DFT results

1. Al₄In₂N₅Sb (space group P3m1, trigonal): MACE-MPA-0 (machine-learned potential) conventional cell volume (Z = 1) 182.2 Å³
2. PdLi₂O₃ (space group C2/m, monoclinic): DFT (r2SCAN) conventional cell volume 215.8 Å³, number of formula units Z 4
3. YbLiSb (space group F4̄3m, cubic): DFT (r2SCAN) conventional cell volume 349.0 Å³, number of atoms in the cell 12
4. Ti₂LaNaO₆ (space group Pmm2, orthorhombic): DFT-LDA conventional cell volume (Z = 1) 112.8 Å³
5. CoZnPt₂O₄ (space group P2/m, monoclinic): DFT (PBEsol) conventional cell volume (Z = 1) 85.15 Å³
6. AuAgBr₄ (space group C2/c, monoclinic): r²SCAN+D3(BJ)-ATM+SOC conventional cell volume 675.8 Å³, number of formula units Z 4
7. HfTmLiSe₄ (space group P4₁22, tetragonal): r²SCAN+rVV10 conventional cell volume (28 atoms) 702.0 Å³
8. Hg₃Cd₃S₂Se₄ (space group P3m1, trigonal): DFT (PBEsol) conventional cell volume 327.9 Å³, number of atoms in the cell 12
9. Y9Ga5S21 (space group R3): hybrid DFT (HSE06) conventional cell volume (hexagonal axes) 4433 Å³, number of formula units Z 6
10. WTaSi₂C₄ (space group P3m1, trigonal): BLYP conventional cell volume 100.2 Å³, number of formula units Z 1
11. LiCsH₄N₂ (space group Pm, monoclinic): DFT (PBEsol) conventional cell volume (8 atoms) 106.4 Å³, volume per atom 13.30 Å³
12. In3Ga3B2N8 (space group Cm): DFT (PBE) conventional cell volume (32 atoms) 388.7 Å³
13. CdPd₄O₈ (space group R3̄m, rhombohedral): DFT (PBEsol) conventional cell volume (hexagonal axes, 39 atoms) 534.4 Å³
14. Hg3SSeTe (space group P3m1): Stillinger-Weber (force field) conventional cell volume (6 atoms) 172.3 Å³
15. ZnCa₄O₅ (space group I4, tetragonal): MACE-MPA-0+D3(BJ) (machine-learned potential) conventional cell volume (20 atoms) 259.4 Å³
16. SnRu₃Nb₃GeSi₂ (space group Pm, monoclinic): PET-OMat-S (machine-learned potential) conventional cell volume 173.9 Å³, number of atoms in the cell 10
17. MoTaS₃Te (space group P3m1, trigonal): PBE+D3(BJ) conventional cell volume 114.4 Å³, number of atoms in the cell 6
18. NiAs-type CuSn: DFT (PBE) conventional cell volume (4 atoms) 77.47 Å³, volume per atom 19.37 Å³
19. SnBeLi₂S₄ (space group I4̄, tetragonal): DFT (PBEsol) conventional cell volume 309.7 Å³, number of atoms in the cell 16
20. orthorhombic ZrSrO₃ (space group Pnma, orthorhombic): MACE-MPA-0 (machine-learned potential) conventional cell volume (Z = 4) 287.3 Å³
21. MgHg4S5 (space group I-4m2): r²SCAN+D3(BJ) conventional cell volume 498.4 Å³, number of formula units Z 2, volume per atom 24.92 Å³
22. UFr₂F₈ (space group I4/mmm, tetragonal): r²SCAN+U conventional cell volume 591.4 Å³, number of atoms in the cell 22
23. Sc₃In₂P₅ (space group C2/m, monoclinic): PET-OMAD-S (machine-learned potential) conventional cell volume (20 atoms) 385.5 Å³, volume per atom 19.28 Å³
24. 2H-AlN: DFT (PBE) conventional cell volume (4 atoms) 42.67 Å³
25. Nb₂TaN₃ (space group P6̄m2, hexagonal): DFT-LDA conventional cell volume (Z = 1) 62.91 Å³
26. SnAl₂Fe₃ (space group P3̄m1, trigonal): PET-OMat-S (machine-learned potential) conventional cell volume 77.82 Å³, number of formula units Z 1, volume per atom 12.97 Å³
27. IrNaS₂ (space group R3̄m, rhombohedral): DFT (r2SCAN) conventional cell volume (hexagonal axes) 213.0 Å³, number of formula units Z 3
28. IrScSi (space group Pnma, orthorhombic): DFT (PBE) conventional cell volume 193.2 Å³, number of atoms in the cell 12
29. NaCl-type TmSb: PET-OMat-S (machine-learned potential) conventional cell volume 231.1 Å³, number of atoms in the cell 8
30. MoWS₂Se₂ (space group P3m1, trigonal): GFN1-xTB (tight binding) conventional cell volume 218.6 Å³, number of formula units Z 2, volume per atom 18.22 Å³
31. Ti₃Ca₂O₈ (space group Cmm2, orthorhombic): DFT (r2SCAN) conventional cell volume (Z = 2) 339.8 Å³, volume per atom 13.07 Å³
32. Sn₂CaBr₆ (space group R3̄m, rhombohedral): r²SCAN+rVV10 conventional cell volume (hexagonal axes, Z = 3) 897.8 Å³